{"compound": "strontium diazide", "space_group": "Fddd, #70", "method": "DD-RSH-CAM with spin-orbit coupling", "calculated bandgap difference (lowest direct − fundamental, DD-RSH-CAM) [eV]": 0.00}
{"compound": "wurtzite lithium chloride", "method": "DD-RSH-CAM", "calculated bandgap difference (lowest direct − fundamental, DD-RSH-CAM) [eV]": 0.00}